DFT results

Formula & Space group & Case & Method & Remark & Result \\
\hline
C9H10N2S2 & #2 & - & r²SCAN+rVV10 & - & electrons per atom (filled shells, C 2p) 2.8; band centre from the valence band top (filled shells, C 2p) -5.13 eV; electrons per atom (filled shells, H 1s) 0.7; band centre from the valence band top (filled shells, H 1s) -6.02 eV; electrons per atom (filled shells, N 2p) 3.2; band centre from the valence band top (filled shells, N 2p) -5.49 eV \\
Ti3RhN & Cmcm & - & r²SCAN & - & mean Bader basin volume (Ti) 10.4 Å³; mean Bader basin volume (Rh) 24.2 Å³; mean Bader basin volume (N) 11.4 Å³ \\
Sc4Ni13C4 & #65 & - & r²SCAN & - & colour CIELAB (L*) 78; colour CIELAB (a*) 2; colour CIELAB (b*) 4; colour CIELAB (C*) 4 \\
In3AsO7 & #20 & - & r²SCAN & - & field gradient Vzz (As) 5.59 ×10²¹ V/m²; field gradient's asymmetry (As) 0.00; quadrupole coupling size (As) 42.0 MHz; highest NQR line (As) 21.0 MHz \\
ordered In0.5Ga0.5P0.5Sb0.5 & #156 & - & HSE & - & calculated band gap 0.00 eV \\
Pr3IrO7 & #63 & - & r²SCAN & - & Neel temperature without 4f moments 16 K; mean field temperature without 4f moments 59 K; Curie Weiss temperature without 4f moments -76 K \\
MgTiAg4 & #65 & +0.75% axial strain in the [100] direction & MACE-MPA-0 (machine-learned potential) & - & volume 18.0 Å³/atom \\
NiMn2S4 & Imma & - & r²SCAN & - & largest atomic moment 3.84 μB; magnetisation 0.58 T; size of the spin polarisation at Fermi level 37 %; lead of parallel spins over the best other order 51 meV per magnetic atom \\
AlCrV2O6 & #146 & - & r²SCAN+U & - & rms displacement at 298 K (Al, c) 0.062 Å; rms displacement at 298 K (Al, perpendicular to c) 0.059 Å; rms displacement at 298 K (Cr, c) 0.056 Å; rms displacement at 298 K (Cr, perpendicular to c) 0.054 Å; rms displacement at 298 K (V, c) 0.059 Å; rms displacement at 298 K (V, perpendicular to c) 0.056 Å \\
Ti3Ni4Zn & #166 & - & r²SCAN & - & field gradient Vzz (Zn) 1.54 ×10²¹ V/m²; field gradient's asymmetry (Zn) 0.00; quadrupole coupling size (Zn) 4.54 MHz; highest NQR line (Zn) 1.36 MHz \\
YCuMg14O16 & #123 & - & r²SCAN & - & mean Bader basin volume (Y) 11.0 Å³; mean Bader basin volume (Cu) 10.7 Å³; mean Bader basin volume (Mg) 4.6 Å³; mean Bader basin volume (O) 14.3 Å³ \\
wurtzite AlN & P63mc & O on N's site next to O on N's site & r²SCAN & - & metastable transition level above valence band (+2/+1) 3.76 eV; metastable transition level above valence band (+1/0) 3.71 eV; metastable transition level above valence band (0/-1) 4.85 eV; metastable transition level above valence band (-1/-2) 4.95 eV \\
Y4SnPTe2 & P2/m & - & GGA-PBEsol & - & volume 26.9 Å³/atom \\
La2PtGa & #11 & - & r²SCAN & metallic, and in good metals electrons carry most of the heat & bulk over shear modulus 4.04; longitudinal sound speed 3.20 km/s; transverse sound speed 1.38 km/s; mean sound speed 1.56 km/s; Debye temperature 155 K; minimum lattice thermal conductivity 0.37 W/(m K) \\
Li2CeP2(10-12) & #164 & top layer P, then Li, from the bulk band edges & HSE & - & surface electron affinity 3.31 eV \\
Ca3Cu4Ge4 & #71 & - & r²SCAN & - & volume 18.0 Å³/atom \\
Dy3Ru4Si12 & #64 & - & r²SCAN & 4f levels left out & calculated band gap 0.00 eV \\
Pt6Ga2B & #225 & - & r²SCAN & - & reflectance (450 nm) 52 %; reflectance (550 nm) 64 %; reflectance (633 nm) 65 %; reflectance (650 nm) 64 % \\
K3PuNb2O9 & P-3m1 & - & r²SCAN+U & - & formation energy -2.81 eV/atom \\
ordered CaZnSi0.5Ge0.5 & #187 & - & HSE & - & lowest optical phonon at the zone centre (negative if imaginary) 77.10 cm⁻¹ \\
CrVO3 & #161 & at 300 kelvin & r²SCAN+U & - & cubic forces at classical thermal displacements percent of harmonic 14; four phonon percent of heat carrying phonons scattering 2; tunnelling percent of conductivity 1 \\
Ba2LaFe2O7 & I4/mmm & - & r²SCAN+U & - & plasma frequency 1.99 eV; rms Fermi velocity 5.37 ×10⁵ m/s; resistivity times mean free path 67.4 ×10⁻¹⁶ Ω m²; lowest plasma frequency 0.18 eV; highest plasma frequency 2.43 eV; resistivity times mean free path along best axis 45.1 ×10⁻¹⁶ Ω m² \\
InGaSnF6 & #156 & - & r²SCAN+rVV10 shifted to the HSE06 gap & - & onset of direct absorption at 1 per μm 4.01 eV; calculated onset above band gap 0.13 eV; onset of direct absorption at 10 per μm 4.35 eV; direct absorption at 589 nm 0.00 per μm; efficiency of an ideal solar cell 0.5 μm thick by direct absorption 0.0 % \\
CdSn3Te4 & #123 & - & GGA-PBEsol & - & elastic constant C33 116.1 GPa; elastic constant C44 13.06 GPa; Poisson's ratio (Hill average) 0.282; longitudinal speed of sound in a polycrystal 3.481 km/s; transverse speed of sound in a polycrystal 1.917 km/s; elastic Debye temperature 204.7 K \\